1. STe$_4$Zn$_5$ (space group Imm2): DFT (LDA) E$_f$ -0.5 eV per atom
2. LaMgNi$_2$ (space group R-3m): DFT-PBEsol E$_f$ -0.2 eV per atom